r2SCAN+U run on MnMo2O4 in Fd-3m finished: unit-cell volume = 702.2 Å³, number of atoms in the cell = 56
DFT-r2SCAN run on FeSc2O4(OH) in P3m1 finished: unit-cell volume = 97.92 Å³, number of atoms in the cell = 9